Calculated properties

Within DFT (r2SCAN), the Y-Cu-Zn-Al compound Y$_{2}$Cu$_{3}$ZnAl$_{4}$ (No. 115) is found to have an unscreened free-electron (Drude) plasma energy of 5.54 eV, a minimum unscreened plasma energy over polarizations of 5.08 eV, a lowest plasmon energy ħω_pl of 13.97 eV, a plasmonic figure of merit −ε′/ε″ at 633 nm of 0.49, a solar absorptance of an opaque sample of 37 % and a T$_{vis}$ of a 10 nm film of 40 %.

Within DFT (r2SCAN), ytterbium germanide (Yb$_{2}$Ge) (No. 62) is found to have an unscreened free-electron (Drude) plasma energy of 1.10 eV, a minimum unscreened plasma energy over polarizations of 0.87 eV, a lowest plasmon energy ħω_pl of 13.08 eV, a solar absorptance of an opaque sample of 54 %, a T$_{vis}$ of a 10 nm film of 25 % and a spectral width of the hyperbolic regime of 0.00 eV.

the Au-Ag-Al compound Au$_{2}$AgAl (No. 139) was studied in DFT (r2SCAN), where its unscreened free-electron (Drude) plasma energy equals 8.97 eV, its plasmonic figure of merit −ε′/ε″ at 633 nm equals 1.0, its solar absorptance of an opaque sample equals 21 %, its T$_{vis}$ of a 10 nm film equals 32 %, its spectral width of the hyperbolic regime equals 0.00 eV and its average interband ε₂ between 800 and 2500 nm equals 10.

the Sr-Pd-Pt-In compound Sr$_{2}$PdPt$_{3}$In$_{4}$ (No. 115) was studied in DFT (r2SCAN), where its unscreened free-electron (Drude) plasma energy equals 4.52 eV, its minimum unscreened plasma energy over polarizations equals 3.36 eV, its lowest plasmon energy ħω_pl equals 10.63 eV, its plasmonic figure of merit −ε′/ε″ at 633 nm equals 0.72, its solar absorptance of an opaque sample equals 33 % and its T$_{vis}$ of a 10 nm film equals 37 %.

Sc2ZrSnB (P4/mmm) was studied in DFT (r2SCAN), where its unscreened free-electron (Drude) plasma energy equals 3.03 eV, its minimum unscreened plasma energy over polarizations equals 2.89 eV, its lowest plasmon energy ħω_pl equals 15.70 eV, its solar absorptance of an opaque sample equals 52 %, its T$_{vis}$ of a 10 nm film equals 21 % and its spectral width of the hyperbolic regime equals 0.00 eV.

the Nb-Pt-In compound Nb$_{12}$Pt$_{3}$In (No. 47) was studied in DFT (r2SCAN), where its unscreened free-electron (Drude) plasma energy equals 2.46 eV, its minimum unscreened plasma energy over polarizations equals 2.15 eV, its lowest plasmon energy ħω_pl equals 16.29 eV, its plasmonic figure of merit −ε′/ε″ at 633 nm equals 0.20, its solar absorptance of an opaque sample equals 33 % and its T$_{vis}$ of a 10 nm film equals 13 %.

Hf3Pt2Al4 (C2/m) was studied in DFT (r2SCAN), where its unscreened free-electron (Drude) plasma energy equals 3.14 eV, its minimum unscreened plasma energy over polarizations equals 2.71 eV, its lowest plasmon energy ħω_pl equals 18.03 eV, its solar absorptance of an opaque sample equals 46 %, its T$_{vis}$ of a 10 nm film equals 25 % and its spectral width of the hyperbolic regime equals 0.00 eV.

Within DFT (r2SCAN), Ba$_{2}$Au$_{4}$Ge$_{3}$Sb (No. 115) is found to have an unscreened free-electron (Drude) plasma energy of 4.24 eV, a minimum unscreened plasma energy over polarizations of 2.93 eV, a lowest plasmon energy ħω_pl of 11.64 eV, a plasmonic figure of merit −ε′/ε″ at 633 nm of 0.14, a solar absorptance of an opaque sample of 41 % and a T$_{vis}$ of a 10 nm film of 34 %.

the La-Mg-Al compound LaMg$_{3}$Al$_{2}$ (No. 71) was studied in DFT (r2SCAN), where its unscreened free-electron (Drude) plasma energy equals 2.42 eV, its lowest plasmon energy ħω_pl equals 12.01 eV, its plasmonic figure of merit −ε′/ε″ at 633 nm equals 0.20, its solar absorptance of an opaque sample equals 37 %, its T$_{vis}$ of a 10 nm film equals 15 % and its spectral width of the hyperbolic regime equals 0.00 eV.

Ni5SnAs (P4/mmm) was studied in DFT (r2SCAN), where its unscreened free-electron (Drude) plasma energy equals 3.78 eV, its minimum unscreened plasma energy over polarizations equals 3.71 eV, its lowest plasmon energy ħω_pl equals 16.94 eV, its plasmonic figure of merit −ε′/ε″ at 633 nm equals 0.37, its solar absorptance of an opaque sample equals 39 % and its T$_{vis}$ of a 10 nm film equals 29 %.

the La-Ru-In compound La$_{4}$Ru$_{2}$In$_{5}$ (No. 10) was studied in DFT (r2SCAN), where its unscreened free-electron (Drude) plasma energy equals 3.21 eV, its minimum unscreened plasma energy over polarizations equals 2.72 eV, its lowest plasmon energy ħω_pl equals 12.10 eV, its plasmonic figure of merit −ε′/ε″ at 633 nm equals 0.37, its solar absorptance of an opaque sample equals 38 % and its T$_{vis}$ of a 10 nm film equals 28 %.

the Sr-Pt-Ga compound Sr$_{2}$PtGa$_{7}$ (No. 115) was studied in DFT (r2SCAN), where its unscreened free-electron (Drude) plasma energy equals 5.05 eV, its minimum unscreened plasma energy over polarizations equals 3.36 eV, its lowest plasmon energy ħω_pl equals 13.03 eV, its plasmonic figure of merit −ε′/ε″ at 633 nm equals 0.01, its solar absorptance of an opaque sample equals 38 % and its T$_{vis}$ of a 10 nm film equals 18 %.